Simulation summary

| compound | symmetry | system | functional | remark | result | experiment |
|---|---|---|---|---|---|---|
| Mg3Zr4 | P63/m | - | r2SCAN meta-GGA | - | number of interstitial electrons per formula unit 0.02 | - |
| interface between C49-TiSi2 and AlGaSb2 (001) | - | - | r²SCAN with HSE06 band edges | this method failed a lab check: a barrier's change between two contacts on one III–V crystal; this method failed a lab check: a barrier's change between two nitrides or other such compounds on Si or Ge | n-type SBH 0.45 eV; p-type SBH 0.40 eV | - |
| InSe2 | C2/m | electrons | HSE06+SOC | - | maximum PF/τ at room temperature with a Seebeck coefficient of at least 100 μV/K in magnitude 2.0 ×10¹⁰ W/(m K² s); maximum PF/τ at 600 K with a Seebeck coefficient of at least 100 μV/K in magnitude 28 ×10¹⁰ W/(m K² s) | - |
| tantalum niobium vanadium nitride (TaNbVN3) | Cm | - | HSE12s | - | density of electronic states g(E) within roughly 0.2 eV on either side of the Fermi level 0.040 states/eV per atom | - |
| naldrettite (Pd2Sb) | - | - | r2SCAN meta-GGA | - | total DOS at the Fermi energy calculated with SOC 0.24 per eV per atom | - |
| palladium silver gold oxide (Pd3Ag2AuO6) | P2/m | - | HISS | - | atomic volume 13.5 Å^3/atom | - |
| tetragonal Ni3P (110)/cubic BaZrO3 (100) interface | - | - | r²SCAN+rVV10 | this method failed a lab check: work of separation | ideal work of separation (W_sep) 1.58 J m-2 | - |
| zinc-blende GaP | F-43m | Ga vacancy | HSE06 hybrid DFT | further charges may be stable | zero-phonon line for electron capture in charge state -2 0.97 eV; relaxation energy for electron capture in charge state -2 0.24 eV; average vibrational quantum for electron capture by a centre of charge -2 26 meV; emission peak energy for radiative electron capture in charge state -2 0.73 eV | - |
| CaTa2O6 | Pnma | - | HSE06 hybrid DFT | - | calculated minimum vertical gap between the valence and conduction bands 5.15 eV; calculated electronic band gap Eg with SOC included 5.13 eV | CaTa2O6 (phase not stated): band gap = 4.0 eV |
| Zr-Nb-Pd compound Zr2Nb2Pd | I4/mmm | - | r2SCAN meta-GGA | - | electron occupation of the 4d subshell per zirconium atom 3.0; mean energy of the filled zirconium 4d states measured from the Fermi level -1.87 eV; electron occupation of the 4d subshell per niobium atom 4.3; mean energy of the filled niobium 4d states measured from the Fermi level -1.57 eV; electron occupation of the 4d subshell per palladium atom 9.2; mean energy of the filled palladium 4d states measured from the Fermi level -3.82 eV | - |
| Zn2Sr2O2TeSe | P3m1 | - | r2SCAN meta-GGA | - | shear modulus G 28.8 GPa; Young's modulus of elasticity 73.9 GPa; Poisson ratio 0.28; calculated density 5.13 g/cm³; bulk modulus 55.5 GPa; universal anisotropy index (5G_V/GR + KV/KR − 6) 0.11 | - |
| tetragonal MgSr2TeO6 | - | gap: G0W0 | the Bethe-Salpeter equation (on r²SCAN's bands) | - | Bethe-Salpeter binding energy Eb of the first singlet exciton 0.583 eV; energy of the first non-dark singlet exciton relative to the lowest singlet 583 meV; singlet–triplet energy gap ΔEST 225.7 meV | - |